Simulation summary

LDA (VWN) gives SSnTe (P3m1, #156) (remark: doubtful: it includes the strain energy of another functional's geometry) a relative energy vs. the P2/m polymorph of 40.94 meV/atom.